{"formula": "neodymium copper tin sulfide (Nd3CuSnS7)", "sg": "P6_3, no. 173", "xc": "r²SCAN", "elastic constant C11 [GPa]": 112, "elastic constant C12 [GPa]": 36.2, "elastic constant C13 [GPa]": 50.4, "elastic constant C33 [GPa]": 52.5, "elastic constant C44 [GPa]": 33.4}
{"formula": "tantalum selenide (Ta2Se9)", "sg": "P-1, no. 2", "xc": "r²SCAN+rVV10", "elastic constant C45 [GPa]": 4.4, "elastic constant C46 [GPa]": 4.1, "elastic constant C56 [GPa]": 7.1}
{"formula": "La2Ru2Si2C", "sg": "C2/m", "xc": "r²SCAN", "elastic constant C46 [GPa]": 1.7}
{"formula": "C12H10ClFN2O2", "sg": "P-1, no. 2", "xc": "r²SCAN+rVV10", "elastic constant C44 [GPa]": 7.4, "elastic constant C55 [GPa]": 4.8, "elastic constant C66 [GPa]": 4.2, "elastic constant C14 [GPa]": -0.3, "elastic constant C15 [GPa]": 0.0, "elastic constant C16 [GPa]": 0.5}
{"formula": "Ca2SnGe", "sg": "P21/m", "xc": "r²SCAN", "elastic constant C44 [GPa]": 38.9, "elastic constant C55 [GPa]": 27.9, "elastic constant C66 [GPa]": 30.8, "elastic constant C15 [GPa]": -5.2, "elastic constant C25 [GPa]": -0.5, "elastic constant C35 [GPa]": 5.9}
{"formula": "manganese scandium sulfide (MnSc2S4)", "sg": "C2/m, no. 12", "xc": "r²SCAN", "elastic constant C44 [GPa]": 44.4, "elastic constant C55 [GPa]": 43.4, "elastic constant C66 [GPa]": 23.2, "elastic constant C15 [GPa]": -0.5, "elastic constant C25 [GPa]": -0.2, "elastic constant C35 [GPa]": -2.5}
{"formula": "C18H14CuN8", "sg": "P-1, no. 2", "xc": "r²SCAN+rVV10", "elastic constant C11 [GPa]": 14.2, "elastic constant C12 [GPa]": 11.8, "elastic constant C13 [GPa]": 7.7, "elastic constant C22 [GPa]": 33.6, "elastic constant C23 [GPa]": 9.2, "elastic constant C33 [GPa]": 22.7}
{"formula": "silver chromium fluoride (AgCrF6)", "sg": "P-1, no. 2", "xc": "r²SCAN+U", "elastic constant C44 [GPa]": 20.3, "elastic constant C55 [GPa]": 36.1, "elastic constant C66 [GPa]": 18.4, "elastic constant C14 [GPa]": -12.3, "elastic constant C15 [GPa]": 12.9, "elastic constant C16 [GPa]": 0.0}
{"formula": "Mg2RhPt intermetallic", "sg": "P4/mmm, no. 123", "xc": "r²SCAN", "elastic constant C11 [GPa]": 228, "elastic constant C12 [GPa]": 66.5, "elastic constant C13 [GPa]": 113, "elastic constant C33 [GPa]": 153, "elastic constant C44 [GPa]": 85.9, "elastic constant C66 [GPa]": 57.0}
{"formula": "anti-K2NiF4-type Sr4Sb2O", "xc": "r²SCAN+rVV10", "elastic constant C11 [GPa]": 98.3, "elastic constant C12 [GPa]": 22.0, "elastic constant C13 [GPa]": 24.6, "elastic constant C33 [GPa]": 83.2, "elastic constant C44 [GPa]": 27.3, "elastic constant C66 [GPa]": 36.3}
{"formula": "Hf4Rh5Ir intermetallic", "sg": "C2/m, no. 12", "xc": "r²SCAN", "elastic constant C46 [GPa]": -8.4}
{"formula": "Nb2RhGa3 intermetallic", "sg": "P6_3/mmc, no. 194", "xc": "r²SCAN", "elastic constant C11 [GPa]": 284, "elastic constant C12 [GPa]": 118, "elastic constant C13 [GPa]": 133, "elastic constant C33 [GPa]": 324, "elastic constant C44 [GPa]": 100}
{"formula": "Cs2ZnBr4", "sg": "Pnma", "xc": "r²SCAN+rVV10", "elastic constant C44 [GPa]": 5.2, "elastic constant C55 [GPa]": 6.0, "elastic constant C66 [GPa]": 6.4}
{"formula": "Ba8Ca2Mg intermetallic", "sg": "C2/m, no. 12", "xc": "r²SCAN", "elastic constant C11 [GPa]": 19.5, "elastic constant C12 [GPa]": 2.9, "elastic constant C13 [GPa]": 7.3, "elastic constant C22 [GPa]": 23.8, "elastic constant C23 [GPa]": 5.2, "elastic constant C33 [GPa]": 17.5}
{"formula": "MnV(PO4)2F2", "sg": "P-1, no. 2", "xc": "r²SCAN+U", "elastic constant C44 [GPa]": 54.8, "elastic constant C55 [GPa]": 48.6, "elastic constant C66 [GPa]": 18.8, "elastic constant C14 [GPa]": -5.2, "elastic constant C15 [GPa]": -1.1, "elastic constant C16 [GPa]": -11.8}
{"formula": "ZrPd8 intermetallic", "sg": "I4/mmm, no. 139", "xc": "r²SCAN", "elastic constant C11 [GPa]": 285, "elastic constant C12 [GPa]": 102, "elastic constant C13 [GPa]": 160, "elastic constant C33 [GPa]": 222, "elastic constant C44 [GPa]": 87.9, "elastic constant C66 [GPa]": 29.4}
{"formula": "scandium cobalt aluminum germanide (Sc3CoAl3Ge2)", "sg": "P-62m, no. 189", "xc": "r²SCAN", "elastic constant C11 [GPa]": 209, "elastic constant C12 [GPa]": 51.5, "elastic constant C13 [GPa]": 64.2, "elastic constant C33 [GPa]": 211, "elastic constant C44 [GPa]": 107}
{"formula": "hafnium selenide (Hf3Se4)", "sg": "C2/m, no. 12", "xc": "r²SCAN", "elastic constant C44 [GPa]": 39.6, "elastic constant C55 [GPa]": 35.6, "elastic constant C66 [GPa]": 65.9, "elastic constant C15 [GPa]": -20.1, "elastic constant C25 [GPa]": 4.6, "elastic constant C35 [GPa]": 10.1}
{"formula": "Y3PtZn2", "sg": "P-3m1", "xc": "r²SCAN", "elastic constant C11 [GPa]": 139, "elastic constant C12 [GPa]": 60.6, "elastic constant C13 [GPa]": 50.7, "elastic constant C33 [GPa]": 141, "elastic constant C44 [GPa]": 36.4, "elastic constant C14 [GPa]": 5.9}
{"formula": "Zr8RhPd3 intermetallic", "sg": "P4/mmm, no. 123", "xc": "r²SCAN", "elastic constant C11 [GPa]": 206, "elastic constant C12 [GPa]": 97.5, "elastic constant C13 [GPa]": 108, "elastic constant C33 [GPa]": 160, "elastic constant C44 [GPa]": 61.3, "elastic constant C66 [GPa]": 46.7}
{"formula": "strontium indium molybdenum oxide (Sr2InMoO6)", "sg": "P2_1/c, no. 14", "xc": "r²SCAN+U", "elastic constant C46 [GPa]": 0.5}
{"formula": "niobium vanadium boride (Nb2VB4)", "sg": "Immm, no. 71", "xc": "r²SCAN", "elastic constant C44 [GPa]": 217, "elastic constant C55 [GPa]": 214, "elastic constant C66 [GPa]": 232}
{"formula": "TlI-type AgCl", "sg": "Cmcm", "xc": "r²SCAN", "remark": "elastically unstable", "elastic constant C44 [GPa]": 16.4, "elastic constant C55 [GPa]": 7.8, "elastic constant C66 [GPa]": -28.1}
{"formula": "CrIr2 intermetallic", "sg": "Pnma, no. 62", "xc": "r²SCAN", "elastic constant C44 [GPa]": 156, "elastic constant C55 [GPa]": 184, "elastic constant C66 [GPa]": 169}
{"formula": "strontium platinum tin germanide (SrPtSn2Ge)", "sg": "I4mm, no. 107", "xc": "r²SCAN", "elastic constant C11 [GPa]": 118, "elastic constant C12 [GPa]": 44.1, "elastic constant C13 [GPa]": 58.1, "elastic constant C33 [GPa]": 120, "elastic constant C44 [GPa]": 33.8, "elastic constant C66 [GPa]": 29.3}
{"formula": "Mg2PtAl intermetallic", "sg": "P6_3/mmc, no. 194", "xc": "r²SCAN", "elastic constant C11 [GPa]": 195, "elastic constant C12 [GPa]": 85.2, "elastic constant C13 [GPa]": 50.8, "elastic constant C33 [GPa]": 135, "elastic constant C44 [GPa]": 57.5}
{"formula": "BaCaPd2Zn2 intermetallic", "sg": "P-3m1, no. 164", "xc": "r²SCAN", "elastic constant C11 [GPa]": 96.3, "elastic constant C12 [GPa]": 54.6, "elastic constant C13 [GPa]": 42.7, "elastic constant C33 [GPa]": 50.9, "elastic constant C44 [GPa]": 23.0, "elastic constant C14 [GPa]": 1.5}
{"formula": "CaFeP4O12", "sg": "C2/c", "xc": "r²SCAN+U", "elastic constant C11 [GPa]": 82.4, "elastic constant C12 [GPa]": 29.7, "elastic constant C13 [GPa]": 28.5, "elastic constant C22 [GPa]": 120, "elastic constant C23 [GPa]": 53.8, "elastic constant C33 [GPa]": 72.1}
{"formula": "PdAl5", "sg": "I4/mcm", "xc": "r²SCAN", "elastic constant C11 [GPa]": 183, "elastic constant C12 [GPa]": 48.3, "elastic constant C13 [GPa]": 56.9, "elastic constant C33 [GPa]": 229, "elastic constant C44 [GPa]": 45.0, "elastic constant C66 [GPa]": 42.7}
{"formula": "La2PdCu2 intermetallic", "sg": "C2/m, no. 12", "xc": "r²SCAN", "elastic constant C44 [GPa]": 17.4, "elastic constant C55 [GPa]": 23.7, "elastic constant C66 [GPa]": 17.7, "elastic constant C15 [GPa]": 4.4, "elastic constant C25 [GPa]": 7.8, "elastic constant C35 [GPa]": 6.5}
{"formula": "La5YBi6", "sg": "C2/m", "xc": "r²SCAN+rVV10", "elastic constant C46 [GPa]": 18.3}
{"formula": "NiPt4Al", "sg": "Cmmm", "xc": "r²SCAN", "elastic constant C11 [GPa]": 330, "elastic constant C12 [GPa]": 193, "elastic constant C13 [GPa]": 207, "elastic constant C22 [GPa]": 312, "elastic constant C23 [GPa]": 191, "elastic constant C33 [GPa]": 326}